Computed values

When NaP in P212121, No. 19 is calculated with r²SCAN, the isochoric specific heat at 298 K is 0.846 J/(g K).
When Mg2O3Zn in Cc, No. 9 is calculated with r²SCAN, the isochoric specific heat at 298 K is 0.689 J/(g K).
When Gd5Lu3O12 in I212121, No. 24 is calculated with r²SCAN, the isochoric specific heat at 298 K is 0.273 J/(g K).
We ran r2SCAN+rVV10 on CdZnSe2 in I-42d and found that its isochoric specific heat at 298 K is 0.284 J/(g K).
When Na3S3Sb in P213, No. 198 is calculated with r²SCAN, the isochoric specific heat at 298 K is 0.574 J/(g K).
When AgAlGe2O6 in C2/c, No. 15 is calculated with r²SCAN, the isochoric specific heat at 298 K is 0.480 J/(g K).
When NaCrSe2 in R-3m is calculated with r²SCAN, the isochoric specific heat at 298 K is 0.404 J/(g K).
We ran r2SCAN+U on CrF6NaTl2 in Fm-3m, No. 225 and found that its isochoric specific heat at 298 K is 0.369 J/(g K).
When FeMg2O6Ta in R3, No. 146 is calculated with r2SCAN+U, the isochoric specific heat at 298 K is 0.489 J/(g K).